Calculations on silver-site strontium in Ag2CdGeTeSe3 in No. 8 (at the allowed chemical potentials that minimize its formation energy) with r2SCAN+rVV10 with HSE06 band edges yield a formation energy (E_F = E_g/2) of 1.38 eV.
With r2SCAN with HSE06 band edges, we obtain for Si on V's site in Cu3VSe4 in P-43m (in the growth that favours it most) (remark: further charges may be stable) a formation energy (E_F = E_g/2) of 0.91 eV.
With r2SCAN with HSE06 band edges, we obtain for C on P's site in GaAlP2 in I-42d (in the growth that favours it most) a formation energy (E_F = E_g/2) of 1.27 eV.
Calculations on bromine-site selenium in SrBiO2Br in No. 63 (at the allowed chemical potentials that minimize its formation energy) with r2SCAN with HSE06 band edges yield a formation energy (E_F = E_g/2) of 0.02 eV.
With r2SCAN with HSE06 band edges, we obtain for hafnium-site niobium in Er2HfS5 in No. 62 (at the allowed chemical potentials that minimize its formation energy) a formation energy (E_F = E_g/2) of 0.44 eV.
With r2SCAN with HSE06 band edges, we obtain for cadmium-site indium in Cd2P6O17 in No. 14 (at the allowed chemical potentials that minimize its formation energy) (remark: By its imaginary polar vibration the perfect crystal would distort at 0 K, and these numbers are for the undistorted form) a formation energy (E_F = E_g/2) of 0.24 eV.
Calculations on an oxygen vacancy in tricalcium tungstate in No. 148 (Wyckoff site 18f, x = 0.03, y = 0.19, z = 0.4, optimal growth conditions for forming this defect) with r2SCAN with HSE06 band edges (remark: further charges may be stable) yield a formation energy (E_F = E_g/2) of -0.01 eV.
With r2SCAN with HSE06 band edges, we obtain for thallium-site lead in Tl3BS3 in No. 11 (defect at 4f (0.28, 0.55, 0.67), synthesis conditions under which it forms most readily) a formation energy (E_F = E_g/2) of 0.31 eV.